formula, space group, system, observed, functional, remark, result
beta-Si3N4, P63/m, P on Si's site next to Si on N's site, -, hybrid DFT (HSE06), some electrons of P_Si–Si_N(-3) may be the host's own; some electrons of P_Si–Si_N(-4) may be the host's own; P_Si–Si_N(-4) may not be converged; P_Si–Si_N can rearrange into a lower defect; the host may rearrange around P_Si–Si_N(-4), (3−/4−) CTL above the VBM 5.37 eV; (3−/4−) CTL below the CBM 0.40 eV
Pt6Zn5Zr, Cmmm, -, -, DFT (r2SCAN), -, ρλ product along the least favorable axis 38.5 ×10⁻¹⁶ Ω m²
Ca2MgZn2, Immm, -, -, DFT (r2SCAN), -, bulk modulus K 37 GPa
KGd2CuMo4O16, C2/c, -, -, r2SCAN shifted to the HSE06 gap, -, calculated absorption onset energy minus bandgap 0.04 eV; direct absorption edge (α = 10 μm⁻¹) 2.27 eV; direct-transition absorption coefficient α(589 nm) 0.00 per μm; ideal solar cell efficiency for a 0.5 μm thick absorber with direct absorption only 19.3 %
NbAs (001) (I41md)/TiW (100) (Fd-3m) [bcc (100)], -, -, -, r2SCAN+rVV10, -, d_min (film–substrate) 2.33 Å
Cs2SeF4Cl2, I4/m, -, -, DFT (r2SCAN), -, formation enthalpy -2.04 eV per atom
Br6Tl2V, C2/m, -, -, r2SCAN+U+rVV10, -, calculated electronic band gap E_g with SOC included 0.58 eV
Ba2Nd2Cu2Ti2O11, P4/mmm, -, -, DFT (r2SCAN), -, energy separation to the next valence band of the same spin 0.00 eV
AgAlCd2O4, I-42m, "F on the O site (F_O), in equilibrium with the phases into which the crystal would decompose", -, r2SCAN with HSE06 band edges, -, defect formation energy of the +1 charge state for E_F at the valence band edge -0.66 eV; defect formation energy of the 0 charge state for E_F at the valence band edge 0.68 eV
Li2SnPbSe3, Cm, -, -, MN15-L, -, reciprocal of the direction-averaged inverse hole effective mass 0.645 m0
cubic antiperovskite BiCa3N, -, conduction electrons, -, r2SCAN with spin–orbit coupling, "The undoped crystal's own electrons and holes change the coefficient by 10 μV/K or more up to 10¹⁸ per cm³ at 600 K and up to 10¹⁹ at 900 K, and the second set's often at heavier doping and lower temperature too. Those values, of which some even have their sign reversed, hang on the gap, and on giving electrons and holes the same relaxation time. r2SCAN usually makes a gap too narrow. HSE06 gives these bands a gap of 0.63 eV", peak τ-scaled power factor σS²/τ at 300 K 4.7 ×10¹⁰ W/(m K² s); peak τ-scaled power factor σS²/τ at 600 K 14 ×10¹⁰ W/(m K² s); peak τ-scaled power factor σS²/τ at 900 K 26 ×10¹⁰ W/(m K² s)
CoHfNiSi2Ta, R3m, temperature: 300, -, DFT (r2SCAN), -, "r2SCAN-BTE phonon thermal conductivity at 300 K, maximised over all directions 23.72 W m⁻¹ K⁻¹; isotope-pure κ_ph at T = 300 K, averaged over directions (BTE, r2SCAN) 23.65 W m⁻¹ K⁻¹; four-phonon scattering fraction for heat-carrying modes at 300 K from the Boltzmann transport equation with r2SCAN 2.4 %; cutoff MFP giving half of the total lattice thermal conductivity at 300 K by the BTE with the r2SCAN meta-GGA 216.6 nm; κ_lat along the a axis at 300 K from the phonon Boltzmann equation in r2SCAN 23.72 W m⁻¹ K⁻¹; lattice thermal conductivity along the b axis at 300 K (BTE, r2SCAN) 23.72 W m⁻¹ K⁻¹"
C2GeHf4, Cmcm, -, -, DFT (r2SCAN), -, modulus of elasticity in shear 112 GPa; tensile modulus 279 GPa
Pm-3m SmRh(110) on I41/amd CaCrO4(101), -, -, -, r2SCAN+rVV10, -, d_min (film–substrate) 2.10 Å; interface dipole Δ -3.09 eV
Ca2CuGe4Zn3, P-4m2, -, -, DFT (r2SCAN), -, unsigned quadrupole coupling constant (QCC) of Cu 4.25 MHz; highest zero-field quadrupole resonance frequency of the Cu nuclei 2.13 MHz
SbSrTh, I4/mmm, -, -, r2SCAN+rVV10, -, density 7.32 g/cm³; formation energy ΔE_cp relative to the most competing phases 47 meV/atom; cohesive energy per atom 4.60 eV per atom; density of states at the Fermi level 0.49 per eV per atom
Ge3SbTe4Y8, R-3m, -, -, r2SCAN+rVV10, -, electronic DOS at the Fermi energy 0.16 per eV per atom
Cl4CrNa2, P21/c, -, -, r2SCAN+U, -, bulk modulus K 27 GPa
PtSSb, Pca21, -, -, DFT (r2SCAN), -, main component V_zz of the EFG tensor at Sb 25.1 ×10²¹ V/m²; Sb quadrupolar asymmetry parameter η_Q 0.33; unsigned quadrupole coupling constant (QCC) of Sb 329 MHz; highest zero-field quadrupole resonance frequency of the Sb nuclei 96.7 MHz; main component V_zz of the EFG tensor at S -9.88 ×10²¹ V/m²; S quadrupolar asymmetry parameter η_Q 0.41
a-Fe55Co34Ta11, -, -, -, DFT (r2SCAN), a learned potential made the glass; some cells are partly ordered, density 9.54 g/cm³
AsRhS, Pca21, -, -, DFT (r2SCAN), -, As–S nearest-neighbor distance 2.29 Å; Rh–S nearest-neighbor distance 2.42 Å
Cd2SeTe (110)–NiSi interface, -, -, -, DFT (r2SCAN), -, interface energy 1.32 J/m2
N6Sc5Ti, C2/m, -, -, DFT (r2SCAN), -, real part ε_1 of the complex permittivity for 633 nm light 6.1; dielectric loss factor ε″ at 633 nm wavelength 0.60
double perovskite barium indium tantalate, -, -, "static permittivity = 37.2 (ceramic, microwave frequency)", DFT (r2SCAN), -, mean static relative permittivity ε_s 25.3; average polar phonon energy 63 meV; mean phonon energy 36 meV
In3S5Tl, C2/m, -, -, r2SCAN+rVV10, -, net magnetization 0.00 μB/atom
AuMoZn, P4mm, -, -, DFT (PBEsol), without LO-TO splitting, highest phonon wavenumber at q = 0 (without LO–TO splitting) 226 cm-1
AlHfInNb, P4mm, -, -, hybrid DFT (HSE06), -, lowest optical phonon frequency at Γ (imaginary shown as negative) 94.59 cm-1
BaCoNbO5, C2/c, -, -, r2SCAN+U, has imaginary modes, softest phonon mode frequency (negative if unstable) -157 cm-1; maximum phonon wavenumber 860 cm-1
TiAl2Si2, P-3m1, -, -, DFT (PBEsol), -, resistivity–mean free path product in the basal plane 37.85 10⁻¹⁶ Ω m²; polycrystalline Poisson's ratio ν (Hill average) 0.312; isotropic aggregate V_P 7.030 km/s; polycrystalline transverse sound velocity 3.673 km/s; Debye temperature from elastic constants 479.3 K
La2Zn2O5, Pnma, "Al on Zn's site, site 4a at 0 0 0", -, r2SCAN with HSE06 band edges, further charges may be stable, (1+/1−) CTL above the VBM 2.95 eV; (1+/1−) CTL below the CBM 0.44 eV
Br3Cl2H3ILi3, Cm, -, -, DFT (PBEsol), -, formation enthalpy -1.02 eV per atom
AgAl4Zn7, P-3m1, -, -, DFT (r2SCAN), -, 4d-projected electron count per Ag site in the occupied bands 9.9; band center ε_4d − E_F of occupied Ag states -5.35 eV; 3d-projected electron count per Zn site in the occupied bands 10; band center ε_3d − E_F of occupied Zn states -7.90 eV; 3p-projected electron count per Al site in the occupied bands 2.7; band center ε_3p − E_F of occupied Al states -4.51 eV